First-principles data

Q: What does PBEsol give for MoNb$_{3}$Ta$_{2}$C$_{6}$ (space group P3m1, #156)?
A: The unit-cell volume is 130.1 Å³ and the number of atoms in the cell is 12.

Q: What does r2SCAN give for BiNb$_{6}$Te (space group P4mm, #99)?
A: The unit-cell volume is 170.7 Å³, the number of formula units Z is 1 and the volume per atom is 21.34 Å³.